Computed values

sodium tin oxide Na₂SnO₂ (space group Pbcn); r2SCAN+rVV10; computed band gap E_g 2.32 eV
Ir-Sn compound Ir₃Sn₇ (space group Im3̄m); HSE06; computed band gap E_g 0.00 eV